According to r²SCAN, ScIr4Al3 in P4/mmm has a 3d-projected local density of states at the Fermi level per eV per scandium atom of 0.12, a 5d-projected local density of states at the Fermi level per eV per iridium atom of 0.25 and a 3p-projected local density of states at the Fermi level per eV per aluminum atom of 0.055.
At the GGA-PBEsol level, SnSi2Ge3 in Cmc2_1, orthorhombic shows a volume per atom of 23.4 Å³/atom.
According to r²SCAN, the barium bismuth iridium oxide Ba2BiIr3O12 in C2/m, monoclinic has an absolute value of the nuclear quadrupole coupling constant of bismuth of 304 MHz and a highest-frequency Bi NQR line of 50.6 MHz.
According to r²SCAN, Sr2ZnGa7 intermetallic in P-4m2, tetragonal has an imaginary part of the dielectric constant due to interband transitions at 3 eV of 21 and an imaginary part of the dielectric constant due to interband transitions at 5 eV of 5.3.
According to r²SCAN, TiPd4Au2 in C2/m has an unscreened Drude plasma energy of 3.78 eV, an unscreened plasma energy (minimum over polarisation directions) of 3.44 eV, an energy of the lowest-lying plasmon of 22.81 eV, a −ε′/ε″ (633 nm) of 0.01, an opaque-surface solar absorptance α_sol of 35 % and a daylight transmission at 10 nm thickness of 11 %.
At the GGA-PBEsol level, Pb3MgSeTe3 in R3m, rhombohedral shows an effective mass of electrons of 0.38 m_0.
At the r²SCAN level, Mg8Pt2In intermetallic in C2/m, monoclinic shows a reflectance at 450 nm of 78 %, a reflectance at 550 nm of 78 %, a reflectance at 633 nm of 77 % and a reflectance at 650 nm of 78 %.
According to HSE, a Se-on-Cd antisite defect (SeCd) in cadmoselite (cadmium(II) selenide) has a transition level ε(2+/+) measured from the VBM of 0.21 eV, a transition level ε(2+/+) measured down from the CBM of 1.37 eV, a transition level ε(+/0) measured from the VBM of 0.44 eV and a transition level ε(+/0) measured down from the CBM of 1.14 eV.
According to HSE06 + SOC, InSbTe3 in R3m, rhombohedral has an intrinsic Seebeck coefficient along the a axis at 300 K of -61 μV/K, an intrinsic Seebeck coefficient along the a axis at 600 K of -71 μV/K, an intrinsic Seebeck coefficient along the a axis at 900 K of -58 μV/K, an undoped c-axis Seebeck coefficient at 300 K of -144 μV/K, an undoped c-axis Seebeck coefficient at 600 K of -142 μV/K and an undoped c-axis Seebeck coefficient at 900 K of -140 μV/K.
According to r²SCAN, CaMg2TeO6 in R3 (at 600 K) has a 50% thermal conductivity accumulation frequency at 100 nm grain size of 90 cm-1 and a 90% thermal conductivity accumulation frequency at 100 nm grain size of 228 cm-1.
At the r2SCAN+rVV10 level, the Ba4RbSb3O (1 1 2) surface in I4/mcm, tetragonal (outermost layer half a layer of Rb2O2, subsurface Ba) shows an occupied surface-state energy referenced to the valence band top of 0.20 eV and an isotropic surface stress f (tensile positive) of 0.5 N/m.
According to MACE-MPA-0 (machine-learned potential), the calcium manganese phosphide Ca5MnP4 in Cm, monoclinic (remark: not the ground state; without LO-TO splitting) has a highest Γ-point phonon frequency of 260 cm-1.
According to r²SCAN, Sc8Zr intermetallic in Fmm2, orthorhombic has an occupation n_3d per Sc atom of 1.8, a DOS-weighted average of E − EF over occupied Sc 3d states of -0.92 eV, an occupation n_4d per Zr atom of 3.4 and a DOS-weighted average of E − EF over occupied Zr 4d states of -1.01 eV.
At the HSE level, the (10-10) surface plane of Mg3Y3IrZn2 intermetallic in P-62m, hexagonal (18.5 Å film) shows a calculated bandgap energy of 0.00 eV.
According to PET-OMat-S (machine-learned potential), the gold gallium selenide Au3GaSe4 in I-42m, tetragonal has a ΔEf of -0.14 eV per atom.
According to r²SCAN, the lanthanum manganese gallium sulfide La3MnGaS7 in P6_3, hexagonal (at 300 K) has a 50% thermal conductivity accumulation frequency at 100 nm grain size of 42 cm-1 and a 90% thermal conductivity accumulation frequency at 100 nm grain size of 111 cm-1.
At the HSE06 + SOC level, holes in SrZn2P2 in P-3m1 shows a peak thermoelectric power factor per relaxation time at 300 K for a thermopower magnitude of 100 μV/K or more of 6.4 ×10¹⁰ W/(m K² s) and a peak thermoelectric power factor per relaxation time at 600 K for a thermopower magnitude of 100 μV/K or more of 24 ×10¹⁰ W/(m K² s).
At the MS2 level, L21 Ni2MgSb shows a calculated bandgap energy of 0.00 eV.
According to r²SCAN, AlAcIO6 in P312, trigonal has an EFG tensor eigenvalue Vzz for I of 0.03 ×10²¹ V/m², an EFG tensor eigenvalue Vzz for O of 10.3 ×10²¹ V/m², an asymmetry parameter η of the O EFG tensor of 0.23, an absolute value of the nuclear quadrupole coupling constant of oxygen of 6.35 MHz and a highest-frequency O NQR line of 1.89 MHz.
According to r2SCAN+U, Mn(SO4)2 in R3 has an effective mass of electrons of 2.80 m_0.
According to r²SCAN, the hafnium titanium indium nitride HfTi2InN in P4/mmm, tetragonal has an unscreened Drude plasma energy of 1.76 eV, an energy of the lowest-lying plasmon of 16.54 eV, an opaque-surface solar absorptance α_sol of 48 %, a daylight transmission at 10 nm thickness of 19 %, a hyperbolic bandwidth of 0.00 eV and an avg. Im ε_inter for λ from 800 to 2500 nm of 32.
At the r2SCAN+rVV10 level, the cesium scandium tin iodide CsScSnI6 in P312, trigonal shows an EFG tensor eigenvalue Vzz for Cs of -3.43 ×10²¹ V/m², an asymmetry parameter η of the Cs EFG tensor of 0.00, an absolute value of the nuclear quadrupole coupling constant of cesium of 0.285 MHz, a highest-frequency Cs NQR line of 0.061 MHz, an EFG tensor eigenvalue Vzz for Sc of -0.27 ×10²¹ V/m² and an asymmetry parameter η of the Sc EFG tensor of 0.00.
At the Boltzmann equation in r2SCAN+U level, K2Cu2(SeO3)3 in C2/m (temperature: 300) (remark: without scattering by spins) shows a r2SCAN+U direction-averaged lattice thermal conductivity κL at 300 K of 1.44 W/m·K, a lowest directional κL at 300 K (r2SCAN+U, phonon BTE) of 0.69 W/m·K and a κ_lat anisotropy ratio (max/min) at 300 K from BTE calculations using r2SCAN with a Hubbard U correction of 3.82.
According to rev-vdW-DF2, beta-PbO in Pbcm (remark: doubtful) has a directionally averaged hole effective mass (harmonic mean) of 2.200 m_0.
According to r2SCAN shifted to the HSE06 gap, Ac2AsH3 in C2/m, monoclinic has a static refractive index n(0) of 2.87, a high-frequency relative permittivity of 8.24, a real part of the complex refractive index at 589 nm of 3.60, a Δn(λ → ∞) of 0.071, an optical birefringence at 589 nm of 0.468 and a photon energy at which the direct absorption coefficient reaches 1 μm⁻¹ of 1.92 eV.
According to r2SCAN + SOC, electrons in the conduction band of gold gallium selenide AuGaSe2 in P4_2/m, tetragonal has a peak thermoelectric power factor per relaxation time at 300 K for a thermopower magnitude of 100 μV/K or more of 3.7 ×10¹⁰ W/(m K² s) and a peak thermoelectric power factor per relaxation time at 600 K for a thermopower magnitude of 100 μV/K or more of 15 ×10¹⁰ W/(m K² s).
According to r2SCAN+rVV10 shifted to the HSE06 gap, MnAc6Si2S14 in P3, trigonal has a static refractive index n(0) of 2.35, a high-frequency relative permittivity of 5.52, a real part of the complex refractive index at 589 nm of 2.45, a Δn(λ → ∞) of 0.009, an optical birefringence at 589 nm of 0.014 and a reciprocal dispersive power of 18.
According to AM05, BaMgPd2In2 intermetallic in P-3m1, trigonal has a ΔEf of -0.55 eV per atom.
At the r²SCAN level, TaPt4Be3 intermetallic in P4/mmm, tetragonal shows a plasma frequency of 5.52 eV, an rms electron group velocity at EF of 7.09 ×10⁵ m/s, a ρ0 × λ of 13.3 ×10⁻¹⁶ Ω m², a minimum plasma frequency of 4.99 eV, a ħω_p (max) of 5.77 eV and a ρ × λ (best axis) of 11.6 ×10⁻¹⁶ Ω m².
According to r2SCAN+rVV10, the cesium palladium selenide Cs2PdSe2 in Immm, orthorhombic has an electron DOS mass mde of 3.8 m_0, a conduction band effective density of states Nc at 300 K of 1.8e+20 per cm³, an energy offset of the second conduction band from the first of 1.94 eV, an effective mass of holes of 1.2 m_0, a valence-band density-of-states effective mass of 1.2 m_0 and a Nv at 300 K of 3.4e+19 per cm³.
According to HSE12s, InGaAsBi in P3m1, trigonal (on the lattice of InGaPBi) has a lowest q = 0 optical phonon frequency ν_opt (minus sign if imaginary) of 32.13 cm-1.
According to HSE, the scandium copper aluminum oxide Sc2CuAlO5 in P3m1, trigonal (remark: doubtful: it includes the strain energy of another functional's geometry) has a ΔEf of -2.70 eV per atom.